According to r2SCAN+rVV10 with HSE06 band edges, interstitial H in Ba3In2P4 (C2/c) (in the growth that favours it most) has a formation energy with Fermi level in mid gap of 0.84 eV.
According to r²SCAN, Ca2Pd3Ge2 (C2/m) has a mean Bader basin volume (Ca) of 13.9 Å³, a mean Bader basin volume (Pd) of 22.5 Å³ and a mean Bader basin volume (Ge) of 20.9 Å³.
At the r²SCAN level, AlCrS3 (Pnma, orthorhombic) (at 600 K) shows a cubic forces at classical thermal displacements percent of harmonic of 22, a four phonon percent of heat carrying phonons scattering of 11 and a tunnelling percent of conductivity of 2.
According to r²SCAN, Lu4Rh7Ge6 (Im-3m, cubic) has a reflectance (450 nm) of 46 %, a reflectance (550 nm) of 57 %, a reflectance (633 nm) of 56 % and a reflectance (650 nm) of 56 %.
At the r2SCAN+rVV10 level, C14H12F2MgO6 (P21/c, monoclinic) shows a formation energy of -0.67 eV per atom.
According to r²SCAN, MnRhCuZn (I-4m2, tetragonal) has a states at the Fermi level per eV per atom of its element (Mn 3d) of 0.12, a states at the Fermi level per eV per atom of its element (Rh 4d) of 0.16, a states at the Fermi level per eV per atom of its element (Cu 3d) of 0.036 and a states at the Fermi level per eV per atom of its element (Zn 3d) of 0.004.
At the DFT-LDA level, HfZrS2Te2 (Cm, monoclinic) (+2% biaxial strain in the (100) plane, other dimensions held) shows a density of states within about 0.2 eV of the Fermi level of 0.101 states/eV per atom.
According to r²SCAN, zircon-type holmium orthophosphate has a mean Bader basin volume (Ho) of 12.2 Å³, a mean Bader basin volume (P) of 2.7 Å³ and a mean Bader basin volume (O) of 13.9 Å³.
According to r²SCAN, W2Mn21C6 (Fm-3m) has a volume of 10.5 Å³ per atom.
At the r²SCAN level, NaBa2B17C (Cm) shows a calculated band gap of 0.39 eV.
At the HSE12 level, Sr2Pt3Ag4 (Fmmm, orthorhombic) shows a density of states within about 0.2 eV of the Fermi level of 0.236 states/eV per atom.
At the r2SCAN shifted to the HSE06 gap level, Bi(SO4)F (Pnma) shows a refractive index at 589 nm (along a) of 1.82, a refractive index at 589 nm (along b) of 1.83 and a refractive index at 589 nm (along c) of 1.82.